Cu3Au-type TiPt3, uniaxial [111] strain of +1% by PBEsol+DMFT => linear specific heat coefficient γ 3.132 mJ/(mol K²)
BaIn3 (space group No. 194) by r2SCAN => formation energy relative to the convex hull 78 meV per atom, cohesive energy 2.80 eV atom⁻¹, density of states at the Fermi level 0.52 per eV per atom, bare Sommerfeld coefficient 4.88 mJ/(mol K²), ρ 6.19 g/cm3